First-principles data

Task: estimate the HSE06+D3(BJ) result for InSbTe₂Se in P2₁/m.
Answer: conventional cell volume 310.2 Å³, number of atoms in the cell 10 and volume per atom 31.02 Å³

Q: What does PBE give for BaTiTe₃ in P6₃/mmc?
A: The cell volume (10 atoms) is 323.4 Å³.